First-principles data

## ZrHfBa2N4 (P4mm)
r2SCAN shifted to the HSE06 gap results
calculated onset above band gap: 0.01 eV
onset of direct absorption at 10 per μm: 2.96 eV
direct absorption at 589 nm: 0.00 per μm
efficiency of an ideal solar cell 0.5 μm thick by direct absorption: 18.3 %

## ScBO3(10-14) deposited on ScAlO3(100)
r2SCAN+rVV10 results
work of separation: 1.92 J/m²
shortest distance across: 2.03 Å
interface dipole: 0.25 eV

## spurrite (Ca5Si2O11C), (010) surface, terminated by half a layer of Ca4O2 over CaO2, CaO4, O2C, SiO, Ca2Si2O2, SiO, O2C, CaO4, CaO2, Ca4O2 and CaO2, from the bulk band edges
HSE results
surface ionization energy: 5.83 eV

## ordered MgTe0.75S0.25 (Pmn21), (110) surface, terminated by MgS over MgTe
r2SCAN+rVV10 results
tensile surface stress averaged over directions: 0.0 N/m

## ZnLa2Ge3 (Pmm2)
r²SCAN results
reflectance (450 nm): 43 %
reflectance (550 nm): 48 %
reflectance (633 nm): 52 %
reflectance (650 nm): 52 %

## AgGd2 (I4/mmm)
r²SCAN results
mean interband ε2 from 800 to 2500 nm: 24

## zinc-blende ZnS, (110) surface, terminated by ZnS over ZnS
r²SCAN results
tensile surface stress averaged over directions: 0.2 N/m

## Pd8Sc2P (Immm)
r²SCAN results
energy of formation: -0.74 eV/atom